{"formula": "Zr₄Sc₂C₃", "sg": "C2/m", "xc": "PET-OMat-S (machine-learned potential)", "bulk modulus B0 [GPa]": 103}
{"formula": "ordered MgHf₀.₅Ti₀.₅N₂", "sg": "P2/m", "xc": "r²SCAN", "remark": "has imaginary modes; without LO-TO splitting", "highest optical phonon frequency at Γ [1/cm]": 711}
{"formula": "ZrSi₂O₆", "sg": "C2/c", "case": "hole carriers", "xc": "HSE06 + spin-orbit coupling", "maximum S²σ/τ at 300 K [×10¹⁰ W/(m K² s)]": 14, "maximum S²σ/τ at 600 K [×10¹⁰ W/(m K² s)]": 23, "maximum S²σ/τ at 900 K [×10¹⁰ W/(m K² s)]": 25}
{"formula": "Ag₆Au₃Sn", "sg": "P2₁/m", "xc": "r²SCAN", "theoretical Eg (with SOC) [eV]": 0.00}
{"formula": "Ba₂OTe", "sg": "P4/nmm", "case": "V_Te center", "xc": "r2SCAN+rVV10 with HSE06 band edges", "PL band width W(300 K) for hole capture by the +1 state [eV]": 0.38}
{"formula": "RuCo₂Ni₂", "sg": "R-3m", "xc": "MACE-MPA-0 (machine-learned potential)", "wavenumber of the lowest-lying optical phonon at the Brillouin zone centre (negative if imaginary) [1/cm]": 80.83}
{"formula": "Zr3NiRhCuAl3", "sg": "P-6", "xc": "r²SCAN", "zz component of the Zr electric-field-gradient tensor in its principal axis system [×10²¹ V/m²]": 3.48, "Zr quadrupolar asymmetry parameter ηQ": 0.12, "magnitude of CQ(Zr) [MHz]": 14.8, "maximum zirconium nuclear quadrupole resonance (NQR) frequency [MHz]": 4.43, "zz component of the Ni electric-field-gradient tensor in its principal axis system [×10²¹ V/m²]": 2.50, "Ni quadrupolar asymmetry parameter ηQ": 0.00}
{"formula": "zirconium silicon telluride (ZrSiTe)", "case": "two-dimensional (2D) nanosheet, uniaxially strained by +3% along a shortest lattice vector, transverse dimensions unchanged", "xc": "r²SCAN", "work function Φ [eV]": 4.90}
{"formula": "Sc₂SiTe", "sg": "R-3m", "case": "+2% (10-10) biaxial strain", "xc": "r²SCAN", "cell length a [Å]": 3.969, "unit-cell edge length c [Å]": 20.54, "mass density [g cm⁻³]": 4.294, "mean nearest-neighbour distance [Å]": 2.792, "minimum first-shell distance around Te [Å]": 3.003, "longest Te bond length in the first coordination shell [Å]": 3.035}
{"formula": "Mg₃MnO₂(BO₃)₂ (111) surface", "sg": "C2/m", "case": "terminated by O over half a plane of Mg₂B₂, O, O, O and MgMn, from the bulk band edges", "xc": "HSE06", "E_vac − E_CBM [eV]": 4.98}
{"formula": "Sr4BiPO", "sg": "I4mm", "xc": "r2SCAN and r2SCAN+rVV10", "remark": "signs depend on the cell's orientation", "electro-optic coefficient r13 [pm/V]": 2.02, "electro-optic coefficient r33 [pm/V]": -1.27, "electro-optic coefficient r51 [pm/V]": 1.26}
{"formula": "Nb₃W₅", "sg": "Im-3m", "case": "lattice parameters set to V₃W₅ values", "xc": "PBEsol", "wavenumber of the lowest-lying optical phonon at the Brillouin zone centre (negative if imaginary) [1/cm]": 165.3}
{"formula": "CaZnOSe", "sg": "P63mc", "xc": "HSE06", "clamped-ion dielectric permittivity ε(∞)": 4.68, "refractive index": 2.16, "birefringence Δn": 0.187, "below-gap reflectance": 0.135, "clamped-ion polarisability [Å³ per formula unit]": 9.84}
{"formula": "CsBeMnSe₃", "sg": "Cmcm", "xc": "r2SCAN+rVV10", "(ρλ)_max (worst transport axis) [×10⁻¹⁶ Ω m²]": 384, "transport spin polarization Pt [%]": 100}
{"formula": "C2/m Sb2AsS2(20-1) on Pnma Sb2S3(100)", "xc": "r2SCAN+rVV10 with HSE06 band edges", "ΔEv (Sb₂AsS₂ relative to Sb₂S₃) [eV]": 1.22, "ΔEc (Sb₂AsS₂ relative to Sb₂S₃) [eV]": 0.0376}
{"formula": "CdZnS2", "sg": "Pmn21", "case": "(110) surface, 10.2 Å film", "xc": "rev-vdW-DF2", "theoretical lowest direct band-gap energy E_dir [eV]": 1.717}
{"formula": "Zr₈C₃Sb₂N₃", "sg": "P-3m1", "xc": "r²SCAN", "atomic volume [Å^3/atom]": 15.0}
{"formula": "Sc₃NbO", "sg": "R-3m", "case": "Sn_Nb center, 1/7 substitution", "xc": "PBEsol+DMFT", "largest lasting magnetic moment of any d shell in the paramagnetic regime [μ_B]": 0.277, "highest instantaneous on-site magnetic moment of the d electrons [μ_B]": 1.836}
{"formula": "strontium yttrium oxide (SrY₂O₄)", "sg": "Cmcm", "case": "(131) surface", "xc": "r²SCAN", "surface energy per unit area [J m-2]": 1.13}
{"formula": "ReAlSi", "sg": "I4mm", "xc": "RPA@r2SCAN", "ΔHf [eV atom⁻¹]": -0.47}
{"formula": "In on BP(001)", "xc": "r2SCAN with HSE06 band edges", "remark": "this method failed a lab check: a barrier's change between two contacts on one III–V crystal; this method failed a lab check: a barrier's change between two nitrides or other such compounds on Si or Ge", "n-SBH [eV]": 1.06, "p-SBH [eV]": 0.888}
{"formula": "CrSn", "sg": "R3", "case": "double counting: fixed, bands: r2scan, kelvin: 600", "xc": "r2SCAN+DMFT at 600 K with a fixed double counting", "DMFT magnetic-ion character of the band-edge states (lesser of the two edge values, 0 if there is no gap or a broad band defines it) [%]": 0.00}
{"formula": "NiCo3O8", "sg": "Cmc21", "xc": "r2SCAN+U", "E_hull [meV per atom]": 199, "mass density [g cm⁻³]": 5.36}
{"formula": "terbium bismuthide (TbBi)", "sg": "Fm-3m", "case": "hole carriers", "xc": "HSE06", "300 K Seebeck coefficient when doped to 1e+18 carriers per cubic centimeter [uV/K]": -5, "300 K Seebeck coefficient when doped to 1e+19 carriers per cubic centimeter [uV/K]": -5, "300 K Seebeck coefficient when doped to 1e+20 carriers per cubic centimeter [uV/K]": -4, "300 K Seebeck coefficient when doped to 1e+21 carriers per cubic centimeter [uV/K]": 4}